Calculated properties

Y3Si4 (Cmcm) | r2SCAN | imaginary part of the interband dielectric function at 3 eV 16 | imaginary part of the interband dielectric function at 5 eV 9.6
Sr2Mg6Al (C2/m) | r2SCAN | imaginary part of the interband dielectric function at 3 eV 6.3 | imaginary part of the interband dielectric function at 5 eV 1.7
Mg2RhIr (Cm) | r2SCAN | imaginary part of the interband dielectric function at 0.5 eV 25 | imaginary part of the interband dielectric function at 0.75 eV 24 | imaginary part of the interband dielectric function at 1 eV 23 | imaginary part of the interband dielectric function at 1.25 eV 23 | imaginary part of the interband dielectric function at 1.5 eV 28 | imaginary part of the interband dielectric function at 2 eV 27
WMo (Cmmm) | r2SCAN | imaginary part of the interband dielectric function at 3 eV 23 | imaginary part of the interband dielectric function at 5 eV 26
VPN3 (Amm2) | r2SCAN | imaginary part of the interband dielectric function at 3 eV 4.8 | imaginary part of the interband dielectric function at 5 eV 4.4
Sn2BiTe (I4_1/amd) | r²SCAN+rVV10 | imaginary part of the interband dielectric function at 0.5 eV 78 | imaginary part of the interband dielectric function at 0.75 eV 34 | imaginary part of the interband dielectric function at 1 eV 65 | imaginary part of the interband dielectric function at 1.25 eV 59 | imaginary part of the interband dielectric function at 1.5 eV 49 | imaginary part of the interband dielectric function at 2 eV 28
Ca2Pd3AuSn4 (P-4m2) | r2SCAN | imaginary part of the interband dielectric function at 3 eV 5.3 | imaginary part of the interband dielectric function at 5 eV 6.7
HoSnGe (Cmcm) | r2SCAN | imaginary part of the interband dielectric function at 3 eV 17 | imaginary part of the interband dielectric function at 5 eV 9.3
Sr2Ir2In (Immm) | r2SCAN | imaginary part of the interband dielectric function at 0.5 eV 30 | imaginary part of the interband dielectric function at 0.75 eV 19 | imaginary part of the interband dielectric function at 1 eV 23 | imaginary part of the interband dielectric function at 1.25 eV 18 | imaginary part of the interband dielectric function at 1.5 eV 13 | imaginary part of the interband dielectric function at 2 eV 17
YRh3Zn2 (P6/mmm) | r2SCAN | imaginary part of the interband dielectric function at 0.5 eV 59 | imaginary part of the interband dielectric function at 0.75 eV 60 | imaginary part of the interband dielectric function at 1 eV 66 | imaginary part of the interband dielectric function at 1.25 eV 46 | imaginary part of the interband dielectric function at 1.5 eV 29 | imaginary part of the interband dielectric function at 2 eV 16
Ag3AuZn3 (Cmmm) | r2SCAN | imaginary part of the interband dielectric function at 3 eV 4.5 | imaginary part of the interband dielectric function at 5 eV 3.6
Zr3Ni2Zn3 (P-62m) | r2SCAN | imaginary part of the interband dielectric function at 0.5 eV 67 | imaginary part of the interband dielectric function at 0.75 eV 33 | imaginary part of the interband dielectric function at 1 eV 28 | imaginary part of the interband dielectric function at 1.25 eV 29 | imaginary part of the interband dielectric function at 1.5 eV 36 | imaginary part of the interband dielectric function at 2 eV 22